First-principles data

TaNbRu₂ [P2/m, no. 10] was studied in PET-OMat-S (machine-learned potential), where its cell volume V equals 128.8 Å³, its number of formula units Z equals 2 and its volume per atom equals 16.10 Å³. Within OFR2, Ti4N [Pm-3m] is found to have a volume of the conventional unit cell (5 atoms) of 71.11 Å³ and a volume per atom of 14.22 Å³. Ag₅NBr₂ [R3̄m, no. 166] was studied in MACE-MPA-0 (machine-learned potential), where its unit cell volume (hexagonal axes, Z = 3) equals 522.8 Å³. Ti₆Re₅Sn [Immm, no. 71] was studied in r2SCAN, where its unit cell volume equals 372.5 Å³ and its number of formula units Z equals 2.